Compound	Space group	Method	Reflectivity for light of wavelength 450 nm [%]	Reflectivity for light of wavelength 550 nm [%]	Reflectivity for light of wavelength 633 nm [%]	Reflectivity for light of wavelength 650 nm [%]
orthorhombic Ge2In3RhSc2Y	No. 38	DFT-r2SCAN	53	50	49	49
orthorhombic Bi4SbSr2	No. 69	r2SCAN+rVV10	60	76	81	81
orthorhombic AlNi5	No. 65	DFT-r2SCAN	62	65	66	67
rhombohedral Hf3N8Sc4Zr	No. 166	DFT-r2SCAN	4	76	89	90
cubic CuS8V4	No. 216	DFT-r2SCAN	33	32	39	40
monoclinic I5SiY4	No. 12	r2SCAN+rVV10	19	29	29	29
TiCoCuZn	F-43m	DFT-r2SCAN	48	49	51	50
CaMgZn11	C2/m	DFT-r2SCAN	75	77	76	76
orthorhombic BaCaCu10	No. 47	DFT-r2SCAN	53	58	64	66
LaCu	Cmcm	DFT-r2SCAN	43	61	63	64
rhombohedral Au3Pd3Te8	No. 166	r2SCAN+rVV10	56	53	49	50
orthorhombic CrMoPtRu	No. 47	DFT-r2SCAN	64	65	66	66
hexagonal Ag3CaPd2	No. 191	DFT-r2SCAN	40	50	56	57
orthorhombic As2Ba2Bi	No. 65	r2SCAN+rVV10	42	35	40	39
tetragonal Ga4GeRh5	No. 123	DFT-r2SCAN	48	48	48	48
tetragonal Ga2IrNi	No. 123	DFT-r2SCAN	39	45	47	50
tetragonal Au3PdSb4Sr2	No. 115	r2SCAN+rVV10	47	43	43	44
tetragonal GaInSr2	No. 123	DFT-r2SCAN	63	51	62	63
tetragonal Ac2N4Pu	No. 139	DFT-r2SCAN	31	27	24	24
orthorhombic AgSc2	No. 63	DFT-r2SCAN	46	51	52	52
orthorhombic IrMg2Zn	No. 63	DFT-r2SCAN	48	51	50	50
cubic BaGa3Ir	No. 221	DFT-r2SCAN	47	42	44	43
CdI2-type zirconium ditelluride	-	r2SCAN+rVV10	25	34	49	51
orthorhombic AgBa2Te	No. 63	r2SCAN+rVV10	23	17	29	30